LiBr·2H2O (P21/c) by HSE -> calculated band gap 5.74 eV
SrNiSn (P4/nmm) by HSE -> calculated band gap 0.00 eV
Sr2Bi2O5 (Pnma) by r²SCAN+D3 -> calculated band gap 2.66 eV
Mg4TiAg (P4/mmm), on the lattice of Mg4ScAg by DFT-LDA -> calculated band gap 0.00 eV
Cd2Si2As3N (C2) by HISS -> calculated band gap 1.10 eV
Ca3Cu2Al7 (R-3m) by r²SCAN -> calculated band gap 0.00 eV
CsK2MnSe4 (I-42m), ↑↑↓ by r²SCAN -> calculated band gap 1.03 eV
Li4Zr3S8 (R-3m) by HSE -> calculated band gap 1.92 eV